| Compound | Symmetry | Functional | Calculated E_gap [eV] |
|---|---|---|---|
| Cs2ZnCoO4 | Fddd | HSE06 | 3.00 |